r²SCAN+rVV10 gives amorphous S-Ge-Te (27 at.% Ge and 23 at.% Te, balance S) (remark: a learned potential made the glass) a phonon entropy S_ph (T = 300 K) of 4.29 k_B per atom and an energy of zero-point motion of 36.5 meV/atom.
r²SCAN+U gives Na2UBr6 in P-3m1, No. 164 a vibrational entropy at 50 K of 96.3 J/(mol K), a vibrational entropy at 100 K of 205.2 J/(mol K), a vibrational entropy at 200 K of 343.8 J/(mol K), a vibrational entropy at 298 K of 430.2 J/(mol K), a vibrational entropy at 600 K of 585.0 J/(mol K) and a vibrational entropy at 1000 K of 699.3 J/(mol K).